Compound & Symmetry & Case & Theory & Remark & Result & experiment \\
\hline
hexagonal KRh₂In₉ & No. 191 & - & r2SCAN meta-GGA & - & per-atom electron population of the occupied In(5p) states 2.0; indium 5p band centre (filled states only, Fermi level at zero) -3.18 eV & - \\
tetragonal Nb₂Ru₅GeB₂ & No. 127 & - & r2SCAN meta-GGA & - & Vzz(Nb) 6.61 ×10²¹ V/m²; niobium electric field gradient (EFG) asymmetry parameter 0.53; Nb NQCC (absolute value) 51.2 MHz; max. NQR freq. (Nb) 8.33 MHz; Vzz(Ge) 6.80 ×10²¹ V/m²; germanium electric field gradient (EFG) asymmetry parameter 0.00 & - \\
tetragonal Au₅In & No. 123 & Hg_In center, 1/4 substitution & r2SCAN meta-GGA & - & average DOS within approximately ±0.4 eV of the Fermi level 0.308 states/eV per atom & - \\
MoCo3Al2 & P4/mmm & - & r2SCAN meta-GGA & - & L* value 77; CIELAB a* (+ red, − green) -2; b* 1; CIE 1976 a,b chroma 2 & - \\
monoclinic LiTlCdO₃ & No. 11 & - & r2SCAN meta-GGA & - & electron effective mass at 10° from the normal to the ab plane 0.22 m₀; electron mass 10° off the a-axis 0.26 m₀; electron m* (∥ b) 0.27 m₀ & - \\
heidornite (Na₂Ca₃B₅O₈(SO₄)₂(OH)₂Cl) & - & Be_B center, at (0, 0.81, 0.25) on a 4e lattice site & r2SCAN with HSE06 band edges & further charges may be stable & full width at half maximum of the emission band at 300 K for electron capture at charge 0 0.94 eV & - \\
monoclinic Y₅ZrSb₆ & No. 12 & - & r2SCAN+rVV10 & - & C44 61.7 GPa; C55 61.4 GPa; C66 45.2 GPa; C15 -23.0 GPa; C25 23.1 GPa; C35 -0.1 GPa & - \\
Ba3SrSi2O8 & P-3m1 & electrons & r2SCAN with spin–orbit coupling & - & S (900 K, doping 1e+18 cm⁻³) -743 μV/K; S (900 K, doping 1e+19 cm⁻³) -544 μV/K; S (900 K, doping 1e+20 cm⁻³) -348 μV/K; S (900 K, doping 1e+21 cm⁻³) -160 μV/K & - \\
rhombohedral ScPt₃Ga₃ & No. 148 & - & r2SCAN meta-GGA & - & C15 -3.9 GPa & - \\
orthorhombic ordered K₂ZnGe₀.₅Si₀.₅ & No. 38 & - & r2SCAN shifted to the HSE06 gap & - & calculated absorption onset relative to the band gap 0.37 eV; direct absorption edge (α = 10 μm⁻¹) 2.02 eV; absorption coefficient at 589 nm from direct transitions 18 per μm; photovoltaic efficiency limit of a 0.5 μm film from direct optical transitions 17.3 % & - \\
F-43m AlSb(100) on F-43m ZnTe(100), fit 2 & - & - & r2SCAN+rVV10 with HSE06 band edges & this method missed its lab check & CBO (AlSb relative to ZnTe) -0.41 eV & - \\
Mn2C & Pnnm & - & PBEsol+SOC & - & net magnetic moment μ 1.5 μ_B/atom & - \\
Mg2Mn2S3Se & C2/m & - & r2SCAN meta-GGA & - & maximum local spin moment 4.222 μ_B & - \\
1T-Ta₂CS₂ & - & two-dimensional structure, number of layers: 1 & HSE06+D3(BJ) & doubtful: it includes the strain energy of another functional's geometry & E_form -1.0 eV per atom & - \\
melt-quenched amorphous Al₂O₃ & - & Te_Al center, ⟨…⟩ over sites & HSE06 hybrid DFT & this method missed its lab check; a learned potential made the glass; only 3 of 6 sites gave a value; often inside a band & vertical charge transition level above the VBM, charge +1 to +2 -0.57 eV; vertical (Franck–Condon) +1 → +2 transition level below the CBM 6.03 eV & - \\
CoAl3 & Pnma & - & r2SCAN meta-GGA & - & L* value 74; CIELAB a* (+ red, − green) 0.00; b* -2; CIE 1976 a,b chroma 2 & - \\
tetragonal Pa₂GeS & No. 123 & - & r2SCAN, at 300 K with vibrations & - & phonon-corrected volume V at 300 K from the r2SCAN meta-GGA 23.18 Å³/atom & - \\
CDO-type zeolite SiO2 & Cmcm & - & HSE06 hybrid DFT & - & calculated band-gap energy 7.3 eV & SiO2 (phase not stated): band gap = 9.0 eV (indirect) \\
amorphous Y64Lu36 oxide & - & - & r2SCAN+rVV10 & a learned potential made the glass & mass density 6.562 g cm⁻³; Young's modulus 118.934 GPa; avg. CN of cations 5.996; average distance between bonded atoms 2.259 Å; E_form -3.791 eV per atom & - \\
orthorhombic Ga₄N₃As & No. 25 & - & DFT-LDA & doubtful: it includes the strain energy of another functional's geometry & E_form -0.5 eV per atom & - \\
Na2CaOsCl8 & P2/m & - & r2SCAN+rVV10 shifted to the HSE06 gap & - & static index of refraction (electronic only) 1.86; electronic part of the relative permittivity (εel) 3.46; n at 589 nm 1.94; optical anisotropy Δn in the long-wavelength limit 0.086; optical birefringence at 589 nm 0.153; direct absorption edge (α = 1 μm⁻¹) 1.97 eV & - \\
orthorhombic Fr₃AuSn₄ & No. 59 & - & r2SCAN meta-GGA & - & Bader volume averaged over Fr sites 48.8 Å³; Bader volume averaged over Au sites 33.9 Å³; Bader volume averaged over Sn sites 44.2 Å³ & - \\
Zn5S4Te & R3m & - & SevenNet-0+D3(BJ) (machine-learned potential) & - & lowest Γ-point phonon frequency excluding acoustic modes (imaginary reported as negative) 29.29 cm-1 & - \\
tetragonal Mg₅Ga₄Al₄ & No. 87 & - & r2SCAN meta-GGA & - & plasma frequency ωp 5.38 eV; root mean square (RMS) electron velocity on the Fermi surface 7.72 ×10⁵ m/s; ρλ 13.9 ×10⁻¹⁶ Ω m²; min. plasma freq. 4.88 eV; largest principal plasma frequency 6.25 eV; resistivity–mean free path product along the best axis 11.1 ×10⁻¹⁶ Ω m² & - \\